First-principles data

Sr2OTe (P4/nmm), pressure: 4 GPa
functional: B3LYP
calculated smallest direct gap: 3.180 eV
median energy of the optical transitions: 7.298 eV

CdHg3S4 (R3m), pressure: 0.5 GPa
functional: r²SCAN+rVV10
remark: doubtful: the gap is so narrow that the bands may be crossed or inverted
calculated smallest direct gap: 0.104 eV